DFT results

Within r2SCAN+rVV10, an Ag interstitial in Mg2HfTe4 in Cmmm (remark: may include the filling of a band) is found to have an E_b of one added Ag atom of -0.89 eV.